{"formula": "CZTS", "sg": "P4̄2c, #112", "xc": "PET-OMat-S (machine-learned potential)", "energy relative to the I4̄ phase [meV atom⁻¹]": 0.12}